formula & space group & method & remark & magnetic moment [μB per formula unit] \\
\hline
cubic CoO & Fm-3m & vdW-DF2 & in its own antiferromagnetic order & 0.00 \\